r²SCAN predicts that BeGePAs [I212121] has a unit cell volume of 297.5 Å³ and a number of atoms in the cell of 16.

MACE-MPA-0+D3(BJ) (machine-learned potential) predicts that Hf3ZrO8 [Pmm2] has a conventional cell volume (12 atoms) of 134.1 Å³.

r²SCAN gives CdSiO3 [I41/a] a cell volume V of 1734 Å³, a number of atoms in the cell of 160 and a volume per atom of 10.84 Å³.

r²SCAN predicts that kesterite Ag2ZnSiSe4 has a volume of the unit cell of 385.9 Å³ and a number of atoms in the cell of 16.